{"compound": "In2GaAl3N6", "space_group": "P31m", "system": "(10-10) surface, 4.9 Å film", "method": "PBE", "surface ionisation energy [eV]": 5.0}
{"compound": "(110) LiBO₂ surface", "space_group": "#122", "method": "r2SCAN+rVV10", "surface ionisation energy [eV]": 6.8}